Computed values

## SrCu2O4 (No. 88)
r2SCAN + spin-orbit coupling results
remark: The undoped crystal's own electrons and holes change the coefficient by 10 μV/K or more up to 10¹⁸ per cm³ at 600 K and up to 10¹⁹ at 900 K, and the second set's often at heavier doping and lower temperature too. Those values, of which some even have their sign reversed, hang on the gap, and on giving electrons and holes the same relaxation time. r2SCAN usually makes a gap too narrow. HSE06 gives these bands a gap of 2.30 eV; The holes are so heavy that they may hop rather than move in bands, which the calculation assumes
undoped Seebeck coefficient (600 K): -266 μV/K
undoped Seebeck coefficient (900 K): -141 μV/K

## Sr2GaGeN (No. 11)
r2SCAN + spin-orbit coupling results
remark: The undoped crystal's own electrons and holes change the coefficient by 10 μV/K or more up to 10¹⁸ per cm³ at 300 K, up to 10¹⁹ at 600 K and up to 10²⁰ at 900 K, and the second set's often at heavier doping and lower temperature too. Those values hang on the gap, and on giving electrons and holes the same relaxation time. r2SCAN usually makes a gap too narrow. HSE06 gives these bands a gap of 0.50 eV
undoped Seebeck coefficient (best conducting, 300 K): 320 μV/K
undoped Seebeck coefficient (best conducting, 600 K): 210 μV/K
undoped Seebeck coefficient (best conducting, 900 K): 172 μV/K
undoped Seebeck coefficient (second, 300 K): -309 μV/K
undoped Seebeck coefficient (second, 600 K): -216 μV/K
undoped Seebeck coefficient (second, 900 K): -182 μV/K

## ZnGaAlTe3Se (P1)
r2SCAN + spin-orbit coupling results
undoped Seebeck coefficient (900 K): -128 μV/K

## ordered W0.5Mo0.5Se2 (No. 187)
r2SCAN + spin-orbit coupling results
remark: The undoped crystal's own electrons and holes change the coefficient by 10 μV/K or more up to 10¹⁸ per cm³ at 900 K, and the second set's often at heavier doping and lower temperature too. Those values hang on the gap, and on giving electrons and holes the same relaxation time. r2SCAN usually makes a gap too narrow. HSE06 gives these bands a gap of 1.30 eV
undoped Seebeck coefficient (a, 600 K): -52 μV/K
undoped Seebeck coefficient (a, 900 K): -1 μV/K
undoped Seebeck coefficient (c, 600 K): -534 μV/K
undoped Seebeck coefficient (c, 900 K): -440 μV/K

## Ti2TeSe6 (No. 12)
r2SCAN + spin-orbit coupling results
remark: The undoped crystal's own electrons and holes change the coefficient by 10 μV/K or more up to 10¹⁹ per cm³ at 300 K, up to 10²⁰ at 600 K and up to 10²⁰ at 900 K, and the second set's often at heavier doping and lower temperature too. Those values hang on the gap, and on giving electrons and holes the same relaxation time. r2SCAN usually makes a gap too narrow. HSE06 gives these bands a gap of 0.38 eV
undoped Seebeck coefficient (best conducting, 300 K): -67 μV/K
undoped Seebeck coefficient (best conducting, 600 K): -50 μV/K
undoped Seebeck coefficient (best conducting, 900 K): -18 μV/K
undoped Seebeck coefficient (second, 300 K): 119 μV/K
undoped Seebeck coefficient (second, 600 K): 78 μV/K
undoped Seebeck coefficient (second, 900 K): 44 μV/K

## ScRhSi2 (Pnma)
HSE06 + spin-orbit coupling results
undoped Seebeck coefficient (300 K): 0 μV/K
undoped Seebeck coefficient (600 K): 3 μV/K
undoped Seebeck coefficient (900 K): 6 μV/K

## Cu2CdSnSe2S2 (No. 5)
r2SCAN + spin-orbit coupling results
remark: The undoped crystal's own electrons and holes change the coefficient by 10 μV/K or more up to 10¹⁹ per cm³ at 300 K, up to 10²⁰ at 600 K and up to 10²⁰ at 900 K, and the second set's often at heavier doping and lower temperature too. Those values, of which some even have their sign reversed, hang on the gap, and on giving electrons and holes the same relaxation time. r2SCAN usually makes a gap too narrow. HSE06 gives these bands a gap of 0.83 eV
undoped Seebeck coefficient (best conducting, 300 K): -159 μV/K
undoped Seebeck coefficient (best conducting, 600 K): -96 μV/K
undoped Seebeck coefficient (best conducting, 900 K): -81 μV/K
undoped Seebeck coefficient (second, 300 K): -146 μV/K
undoped Seebeck coefficient (second, 600 K): -74 μV/K
undoped Seebeck coefficient (second, 900 K): -51 μV/K

## AuAlTe (No. 12)
r2SCAN + spin-orbit coupling results
remark: The undoped crystal's own electrons and holes change the coefficient by 10 μV/K or more up to 10²⁰ per cm³ at 300 K, up to 10²⁰ at 600 K and up to 10²⁰ at 900 K, and the second set's often at heavier doping and lower temperature too. Those values, of which some even have their sign reversed, hang on the overlap, and on giving electrons and holes the same relaxation time. r2SCAN can close a real gap. HSE06 gives these bands no gap
undoped Seebeck coefficient (third, 300 K): -46 μV/K
undoped Seebeck coefficient (third, 600 K): -87 μV/K
undoped Seebeck coefficient (third, 900 K): -121 μV/K

## Mg3HfTi2N6 (No. 12)
HSE06 + spin-orbit coupling results
undoped Seebeck coefficient (900 K): -204 μV/K

## InGaTe3 (No. 9)
r2SCAN + spin-orbit coupling results
remark: The undoped crystal's own electrons and holes change the coefficient by 10 μV/K or more up to 10¹⁸ per cm³ at 900 K, and the second set's often at heavier doping and lower temperature too. Those values hang on the gap, and on giving electrons and holes the same relaxation time. r2SCAN usually makes a gap too narrow. HSE06 gives these bands a gap of 1.18 eV
undoped Seebeck coefficient (600 K): -95 μV/K
undoped Seebeck coefficient (900 K): -127 μV/K

## In2GeTe4 (I-4)
r2SCAN + spin-orbit coupling results
remark: The undoped crystal's own electrons and holes change the coefficient by 10 μV/K or more up to 10¹⁸ per cm³ at 600 K and up to 10¹⁹ at 900 K, and the second set's often at heavier doping and lower temperature too. Those values, of which some even have their sign reversed, hang on the gap, and on giving electrons and holes the same relaxation time. r2SCAN usually makes a gap too narrow. HSE06 gives these bands a gap of 0.99 eV
undoped Seebeck coefficient (600 K): -143 μV/K
undoped Seebeck coefficient (900 K): -85 μV/K

## ordered HgTe0.75Se0.25 (No. 31)
HSE06 + spin-orbit coupling results
undoped Seebeck coefficient (a, 300 K): -58 μV/K
undoped Seebeck coefficient (a, 600 K): -63 μV/K
undoped Seebeck coefficient (a, 900 K): -61 μV/K
undoped Seebeck coefficient (b, 300 K): -68 μV/K
undoped Seebeck coefficient (b, 600 K): -70 μV/K
undoped Seebeck coefficient (b, 900 K): -66 μV/K